Simulation summary

We ran r2SCAN on Fe2LiP2 (space group P-4m2) and found that its net magnetic moment is 0.00 μB per formula unit.
When RbKO (space group P-62m) is calculated with r2SCAN, the total magnetic moment per formula unit is 0.00 μB.
When CoMo2Ti3 (space group P4/mmm) is calculated with WC, the net moment is 0.27 μB/formula unit.
When Cd3BeS4 (space group I-42m) is calculated with r2SCAN, the magnetic moment is 0.00 μB per formula unit.
We ran PBE+D3(BJ) on S4TiV (space group P-3m1) (remark: another spin order may be lower) and found that its magnetic moment is 0.66 μB/formula unit.
We ran r2SCAN on Ag7Nb8O24 (space group R3) (remark: the magnetic order is undecided) and found that its net magnetic moment is 0.95 μB per formula unit.
We ran r2SCAN on Hf2O (space group P-31m) and found that its total spin moment is 0.00 μB per formula unit.
We ran r2SCAN on Bi2N5Sr2Zr10 (space group I-4m2) and found that its magnetic moment is 0.00 μB per formula unit.
When BaPb15Se16 (space group Im-3m) is calculated with r²SCAN+rVV10, the magnetic moment is 0.00 μB/formula unit.
When Lu2NS (space group P63/mmc) is calculated with r2SCAN, the total spin moment is 0.00 μB/formula unit.
We ran r2SCAN on nickel monoboride (NiB) (space group Pbca) and found that its total magnetic moment per formula unit is 0.00 μB.
We ran r2SCAN on N3Ta2TiW2 (space group I4/mmm) and found that its net moment is 0.00 μB/formula unit.
When Sc3Te (space group Cmcm) is calculated with r2SCAN (remark: the magnetic order is undecided), the net magnetic moment is 0.98 μB/formula unit.
We ran HSE06+D3 on HfNBr (space group Pmmn) and found that its net moment per formula unit is 0.00 μB.
We ran r2SCAN on Ba3Ag3In (space group Cmcm) and found that its net moment is 0.00 μB per formula unit.
When B6LaNi12 (space group Cmc21) is calculated with LDA, the magnetic moment per formula unit is 0.00 μB.
We ran r²SCAN+U on Cl3IMgV (space group P3m1) and found that its total spin moment is 0.00 μB/formula unit.
When K2LaNO11Th5 (space group P21/m) is calculated with HSE06, the total spin moment is 0.00 μB/formula unit.
We ran r2SCAN on Co8InZr3 (space group P3m1) and found that its total magnetic moment per formula unit is 10.46 μB.
When BaAu2SnS4 (space group I222) is calculated with HSE06, the net moment is 0.00 μB/formula unit.
When Cu2Mn2NiO6 (space group R3) is calculated with HSE06 (remark: another spin order may be lower), the magnetic moment is 2.00 μB/formula unit.
We ran PBEsol on Mn2Fe2Ni3 (space group Imm2) (remark: doubtful; another spin order may be lower) and found that its magnetic moment is 1.54 μB per formula unit.
When Ga(SO4)F (space group P1) is calculated with r²SCAN+rVV10, the total spin moment is 0.00 μB/formula unit.
When MnFe3PdNi3 (space group Imm2) is calculated with rev-vdW-DF2 (remark: another spin order may be lower), the total magnetic moment is 12.67 μB per formula unit.